First-principles data

Hf$_{2}$TaN (space group R$\bar{3}$m)
functional: r²SCAN
B$_{0}$: 193 GPa

CdAlSbSe (space group Pca21)
functional: r2SCAN+rVV10
B$_{0}$: 52 GPa

NiTe (space group P4/nmm)
functional: GGA-PBEsol
B$_{0}$: 52 GPa
measured: NiTe (P63/mmc): bulk modulus = 103 GPa

marcasite-type FeSe$_{2}$
functional: PET-MAD, Reuss's bound at 300 K, on a structure that the potential relaxed and DFT didn't
B$_{0}$: 114 GPa
measured: bulk modulus = 114.1 GPa (marcasite, single crystal, 298 K, third-order Birch-Murnaghan fit, K0' fixed at 4.6, single-crystal X-ray diffraction)